Simulation summary

Crystal & Symmetry & Case & Method & Result \\
\hline
CuAuF4 & P-1 & (100) surface, ending in half a plane of Cu over F & r2SCAN & vertical relaxation of surface copper (negative towards the centre of the slab) -1.32 angstrom \\
monoclinic SrCaIrGaO6 & Cm, No. 8 & under uniaxial strain of -1% in the [001] direction & PBEsol & net magnetization 0.17 μ_B/atom \\
C-type vanadium(III) metaphosphate & Cc, No. 9 & - & r2SCAN+U & 46 component of the elastic stiffness tensor in Voigt notation 1.8 GPa \\
Ca3MgNi2 & C2/m & - & r2SCAN+rVV10 & ratio of absorption cross-section to particle volume for a small sphere suspended in water at wavelengths of 400 to 700 nm 33 μm²/μm³; ratio of absorption cross-section to particle volume for a small sphere suspended in water at wavelengths of 700 to 1350 nm 8.3 μm²/μm³ \\
MgZnS2 & R3m & - & r2SCAN & Bader volume averaged over Mg sites 6.2 Å3; Bader volume averaged over Zn sites 13.6 Å3; Bader volume averaged over S sites 32.3 Å3 \\
Au2SnSb & P4/mmm & +0.8% uniaxial strain along [110] & PBEsol & V/N 22.7 Å^3/atom \\
CaSiAs2S6 & P1 & - & r2SCAN & E_form -0.78 eV per atom \\
C17H18O5 & C2 & - & r2SCAN+rVV10 & me* 40.00 m_e \\
tetragonal Ti3Si2 & P4/mbm, No. 127 & - & r2SCAN & Bader volume averaged over Ti sites 11.6 Å3; Bader volume averaged over Si sites 20.4 Å3 \\
monoclinic ScMo2O7F & P2/c, No. 13 & hole carriers & HSE06 + spin-orbit coupling & maximum PF/τ at 300 K 11 ×10¹⁰ W/(m K² s); maximum PF/τ at 600 K 28 ×10¹⁰ W/(m K² s); maximum PF/τ at 900 K 42 ×10¹⁰ W/(m K² s) \\
orthorhombic Mo2NiRh & Pmmn, No. 59 & - & r2SCAN & V/N 13.7 Å^3/atom \\
MgBeSi2P4 & I-4 & - & r2SCAN & Bader volume averaged over Mg sites 6.3 Å3; Bader volume averaged over Be sites 2.5 Å3; Bader volume averaged over Si sites 9.0 Å3; Bader volume averaged over P sites 30.8 Å3 \\
rhombohedral BaCeO3 & R-3c & holes & r2SCAN + spin-orbit coupling & S (300 K, doping 1e+18 cm⁻³) 531 μV K⁻¹; S (300 K, doping 1e+19 cm⁻³) 336 μV K⁻¹; S (300 K, doping 1e+20 cm⁻³) 170 μV K⁻¹; S (300 K, doping 1e+21 cm⁻³) 89 μV K⁻¹ \\
tetragonal ZrPd6Zn & P4/mmm, No. 123 & - & HSE06 & average DOS within approximately ±0.4 eV of the Fermi level 0.379 states/eV per atom \\
cubic CeCu6O8I & Fm-3m, No. 225 & - & HSE06 & theoretical bandgap 0.00 eV \\
tetragonal Y2MgCu3Ge4 & P-4m2, No. 115 & - & r2SCAN & 11 component of the elastic stiffness tensor in Voigt notation 142 GPa; 12 component of the elastic stiffness tensor in Voigt notation 77.6 GPa; 13 component of the elastic stiffness tensor in Voigt notation 63.2 GPa; 33 component of the elastic stiffness tensor in Voigt notation 168 GPa; 66 component of the elastic stiffness tensor in Voigt notation 54.4 GPa \\